Calculated properties

According to r2SCAN+rVV10, Rb2SbBr5 (I4mm, #107) has an abs(CQ) for Sb of 222 MHz and a maximum antimony nuclear quadrupole resonance (NQR) frequency of 66.5 MHz.
At the DFT-r2SCAN level, MgCdO2 (R-3m, #166) shows a C11 of 259 GPa, a C12 of 96.2 GPa, a C13 of 97.2 GPa, a C33 of 293 GPa, a C44 of 67.4 GPa and a C14 of -5.5 GPa.
At the DFT-r2SCAN level, Hf4C3 (R-3m, #166) shows an unscreened Drude plasma frequency ħω_p of 3.13 eV, a smallest principal Drude plasma energy ħω_p of 2.46 eV, a lowest volume plasmon energy Ep of 20.33 eV, an opaque-surface solar absorptance α_sol of 52 %, a T_lum (film thickness 10 nm) of 30 % and a spectral extent of optical hyperbolicity of 0.00 eV.
At the EAM (force field) level, FeCo3Ni2 (P2/m, #10) shows a G_Hill of 62.60 GPa, an E_Hill of 167.1 GPa, a Poisson's ratio (Voigt–Reuss–Hill average) of 0.335, a polycrystalline longitudinal elastic wave velocity vl of 5.378 km/s, an isotropic aggregate VS of 2.680 km/s and a θD from the mean sound velocity of 401.1 K.
According to DFT-r2SCAN, NdMg12 (I4/mmm, #139) has an imaginary dielectric function ε2 (interband only) at 3 eV of 6.1 and an imaginary dielectric function ε2 (interband only) at 5 eV of 1.1.
At the DFT-HSE06 level, Li3AtCl2 (Imm2, #44) shows a calculated Eg of 4.22 eV.
At the DFT-HSE06 level, RbPCl4 (C2/m, #12) shows a calculated Eg of 4.42 eV.
According to r2SCAN+rVV10, NaAg3VSe4 (P-43m, #215) has a magnetization of 0.049 T and a spin polarization ratio at the Fermi level of 100 %.